{"compound": "bilayer CrSiSe3", "method": "r2SCAN+rVV10", "remark": "this method failed a lab check: work of separation", "separation energy per unit area [J m-2]": 0.286}